Simulation summary

Ag3CuSn2 (space group Amm2, No. 38)
functional: PBEsol
formation energy per atom: 0.0 eV atom⁻¹

LaScCu3Ni (space group P3m1, No. 156)
functional: vdW-DF-cx
remark: doubtful: it includes the strain energy of another functional's geometry
formation energy per atom: -0.2 eV atom⁻¹

BaSn3Pd (space group I4mm)
functional: r2SCAN
formation energy per atom: -0.7 eV atom⁻¹

SrCu4Ga4 (space group I4/m)
functional: BEEF-vdW
remark: doubtful: it includes the strain energy of another functional's geometry
formation energy per atom: -0.1 eV atom⁻¹

LuV2O6 (space group P-1, No. 2)
functional: r2SCAN+U
formation energy per atom: -2.9 eV atom⁻¹

ordered BeBr0.5Cl1.5 (space group Cm, No. 8)
functional: r2SCAN+rVV10
formation energy per atom: -1.6 eV atom⁻¹

La2Rh2Pd2BiSbAs2 (space group P4mm, No. 99), superlattice, 1/1 stacking
functional: MS2
remark: doubtful: it includes the strain energy of another functional's geometry
formation energy per atom: -1.0 eV atom⁻¹

La3PtPd8 (space group R-3m, No. 166)
functional: TM
formation energy per atom: -0.7 eV atom⁻¹

Y2V2Fe15 (space group R-3m, No. 166)
functional: r2SCAN
formation energy per atom: 0.0 eV atom⁻¹

VW2Pt8 (space group C2/m, No. 12)
functional: r2SCAN
formation energy per atom: -0.3 eV atom⁻¹

ordered Ta0.5Nb2.5Si2 (space group P4/m, No. 83)
functional: PET-OMat-S (machine-learned potential)
formation energy per atom: -0.6 eV atom⁻¹

Li2MgCl4 (space group Imma, No. 74)
functional: HSE06
formation energy per atom: -2.0 eV atom⁻¹

TiIr2Ga (space group I4/mmm)
functional: MS1
remark: doubtful: it includes the strain energy of another functional's geometry
formation energy per atom: -0.9 eV atom⁻¹

HfPt2Ge3 (space group Pm)
functional: PBEsol
formation energy per atom: -0.4 eV atom⁻¹

BiPTe2I2 (space group Pm, No. 6)
functional: LDA
formation energy per atom: -0.3 eV atom⁻¹

CaGeF6 (space group Fm-3m)
functional: HSE06
formation energy per atom: -3.2 eV atom⁻¹

Mg5In2Si2 (space group Cmce)
functional: r2SCAN
formation energy per atom: -0.1 eV atom⁻¹

KNaO (space group P4/nmm, No. 129)
functional: r2SCAN
formation energy per atom: -1.3 eV atom⁻¹

Ga3AlSbP2N (space group Pmm2, No. 25)
functional: HSE06
formation energy per atom: -0.4 eV atom⁻¹

LiTa3O8 (space group C2/c, No. 15)
functional: r2SCAN
formation energy per atom: -3.0 eV atom⁻¹

Zr7Zn (space group P4/mmm, No. 123)
functional: r2SCAN
formation energy per atom: 0.0 eV atom⁻¹

Rb4AgCu3F12 (space group I4/mmm, No. 139)
functional: r2SCAN+U
formation energy per atom: -2.3 eV atom⁻¹

C9H7Sb3 (space group P-1, No. 2)
functional: BEEF-vdW
remark: doubtful: it includes the strain energy of another functional's geometry
formation energy per atom: 0.4 eV atom⁻¹

CeSi2 (space group I41/amd)
functional: r2SCAN
formation energy per atom: -0.7 eV atom⁻¹
lab value: formation enthalpy -218 kJ/mol (298 K)

ordered GeIn0.5Ga0.5BiSe (space group P3m1, No. 156), superlattice, 1/1 stacking
functional: rev-vdW-DF2
formation energy per atom: -0.2 eV atom⁻¹

ZrMnP2S (space group P21/m, No. 11)
functional: r2SCAN+rVV10
formation energy per atom: -1.1 eV atom⁻¹

RuNb2O5 (space group C2/m, No. 12)
functional: r2SCAN
formation energy per atom: -2.5 eV atom⁻¹

Au2Al3Si5 (space group P21/m)
functional: r2SCAN
formation energy per atom: -0.2 eV atom⁻¹

MgRh14Cu (space group P4/mmm)
functional: r2SCAN
formation energy per atom: 0.0 eV atom⁻¹

Hf2CoN2 (space group I4/mmm, No. 139)
functional: MACE-MPA-0 (machine-learned potential)
formation energy per atom: -1.4 eV atom⁻¹

NaSrZrSbO6 (space group F-43m)
functional: r2SCAN+rVV10
formation energy per atom: -2.7 eV atom⁻¹

rhombohedral titanous fluoride
functional: HSE06+D3
formation energy per atom: -3.6 eV atom⁻¹
lab value: formation enthalpy -1436.2 kJ/mol, or -3.7213 eV/atom (298 K)